Computed values

Crystal & Space group & System & Functional & WF [eV] \\
\hline
L21 Fe2CrGa(331) surface & Fm-3m, #225 & - & DFT (PBEsol) & 4.37 \\
La4YON4 & C2/m & (001) surface & DFT (PBEsol) & 2.51 \\
ZrNbSb(100) surface & Pnma, #62 & 11.0 Å film & optB88-vdW & 3.29 \\
SrAu3Al2(101) surface & Pnma, #62 & outermost layer Sr, subsurface 2 Au & DFT (r2SCAN) & 3.32 \\
Zr2CuGe4(010) surface & Cmcm, #63 & - & r2SCAN+rVV10 & 4.30 \\
U2Ti(11-22) surface & P6/mmm, #191 & - & DFT (r2SCAN) & 3.70 \\
La2RhN3(011) surface & Immm, #71 & outermost layer a half layer of N, subsurface Rh & DFT (r2SCAN) & 4.30 \\
Ni2O(PO4) & I41/amd & (101) surface, ending in half a plane of O over 3 O & DFT (r2SCAN) & 8.13 \\
Y5Al3C4(110) surface & P4/mbm, #127 & outermost layer a half layer of Al, subsurface Al & DFT (r2SCAN) & 3.59 \\
LaPdSb2(112) surface & P4/nmm, #129 & - & r2SCAN+rVV10 & 4.04 \\
YB2C2 & P4/mbm & (001) surface, ending in B2C2 over Y & DFT (r2SCAN) & 5.61 \\
V2CS2(0001) surface & P-3m1, #164 & - & DFT (r2SCAN) & 5.69 \\
Ga2IrO6(2-1-12) surface & P312, #149 & - & DFT (r2SCAN) & 6.99 \\
C15 ZrZn2 & Fd-3m & (110) surface & DFT (r2SCAN) & 4.21 \\
Ni7Si8(001) surface & P2/m, #10 & outermost layer Si, subsurface Ni, Ni, Si, Si and 2 Ni & DFT (r2SCAN) & 4.68 \\
GdAg2Si2(001) surface & I4/mmm, #139 & outermost layer Si, subsurface Gd & DFT (r2SCAN) & 4.80 \\
LiTiPt2(110) surface & Fm-3m, #225 & - & DFT (r2SCAN) & 4.28 \\
Cu3Au-type Mn3Ge(111) surface & - & outermost layer Mn3Ge, subsurface Mn3Ge & DFT (r2SCAN) & 4.31 \\
VCr2Ga(011) surface & Ama2, #40 & outermost layer Cr, subsurface Cr2Ga & DFT (r2SCAN) & 3.74 \\
HfZrN2(10-17) surface & R-3m, #166 & - & DFT (PBEsol) & 2.81 \\
NbSn2(011) surface & Fddd, #70 & outermost layer Sn, subsurface Nb, Sn, Sn and Nb & DFT (r2SCAN) & 4.17 \\
Y2Ru3Ir(10-11) surface & P63/mmc, #194 & outermost layer YRu, subsurface Y & DFT (r2SCAN) & 2.98 \\
FeTi4S8(20-1) surface & C2/m, #12 & outermost layer a half layer of Fe, subsurface 4 S & DFT (r2SCAN) & 4.73 \\
MoCr & - & (110) surface slab, about 10 Å thick, with W for the outermost Cr & DFT (r2SCAN) & 5.04 \\